Computed values

Compound & Symmetry & System & Theory & Remark & Result \\
\hline
Ca1 Nb2 O6 & C2/m, #12 & free carriers (electrons) & HSE06 + SOC & - & Seebeck coefficient at 900 K (doping 1e+18 per cm³) -737 μV/K; Seebeck coefficient at 900 K (doping 1e+19 per cm³) -539 μV/K; Seebeck coefficient at 900 K (doping 1e+20 per cm³) -343 μV/K; Seebeck coefficient at 900 K (doping 1e+21 per cm³) -169 μV/K \\
SrGa2(P2O7)2 & P-1 & holes & r2SCAN + SOC & - & Seebeck coefficient at 900 K (doping 1e+18 per cm³) 814 μV/K; Seebeck coefficient at 900 K (doping 1e+19 per cm³) 616 μV/K; Seebeck coefficient at 900 K (doping 1e+20 per cm³) 418 μV/K; Seebeck coefficient at 900 K (doping 1e+21 per cm³) 221 μV/K \\
F1 Hf1 O4 V1 & C2/m, #12 & free carriers (electrons) & HSE06 + SOC & - & Seebeck coefficient at 900 K (doping 1e+18 per cm³) -708 μV/K; Seebeck coefficient at 900 K (doping 1e+19 per cm³) -510 μV/K; Seebeck coefficient at 900 K (doping 1e+20 per cm³) -314 μV/K; Seebeck coefficient at 900 K (doping 1e+21 per cm³) -136 μV/K \\
Cd3 Se1 Te2 & Cc, #9 & hole carriers & HSE06 + SOC & - & Seebeck coefficient at 900 K (doping 1e+18 per cm³) 634 μV/K; Seebeck coefficient at 900 K (doping 1e+19 per cm³) 437 μV/K; Seebeck coefficient at 900 K (doping 1e+20 per cm³) 246 μV/K; Seebeck coefficient at 900 K (doping 1e+21 per cm³) 90 μV/K \\
As1 Cd1 P1 Sn1 & Cc, #9 & free carriers (electrons) & r2SCAN + SOC & The undoped crystal's own electrons and holes change the coefficient by 10 μV/K or more up to 10¹⁸ per cm³ at 900 K, and the second set's often at heavier doping and lower temperature too. Those values hang on the gap, and on giving electrons and holes the same relaxation time. r2SCAN usually makes a gap too narrow. HSE06 gives these bands a gap of 0.74 eV & Seebeck coefficient at 900 K (doping 1e+18 per cm³) -189 μV/K; Seebeck coefficient at 900 K (doping 1e+19 per cm³) -122 μV/K \\
Ba1 Cu2 F8 & C2, #5 & hole carriers & HSE06 + SOC & The holes are so heavy that they may hop rather than move in bands, which the calculation assumes & Seebeck coefficient at 900 K (doping 1e+18 per cm³) 807 μV/K; Seebeck coefficient at 900 K (doping 1e+19 per cm³) 609 μV/K; Seebeck coefficient at 900 K (doping 1e+20 per cm³) 410 μV/K; Seebeck coefficient at 900 K (doping 1e+21 per cm³) 209 μV/K \\
S2 Se3 Sr6 Te1 & C2/m, #12 & hole carriers & HSE06 + SOC & - & Seebeck coefficient at 900 K (doping 1e+18 per cm³) 605 μV/K; Seebeck coefficient at 900 K (doping 1e+19 per cm³) 407 μV/K; Seebeck coefficient at 900 K (doping 1e+20 per cm³) 219 μV/K; Seebeck coefficient at 900 K (doping 1e+21 per cm³) 73 μV/K \\
Ag2 O7 P2 Pd1 & C2/c, #15 & free carriers (electrons) & r2SCAN + SOC & - & Seebeck coefficient at 900 K (doping 1e+18 per cm³) -742 μV/K; Seebeck coefficient at 900 K (doping 1e+19 per cm³) -547 μV/K; Seebeck coefficient at 900 K (doping 1e+20 per cm³) -348 μV/K; Seebeck coefficient at 900 K (doping 1e+21 per cm³) -147 μV/K \\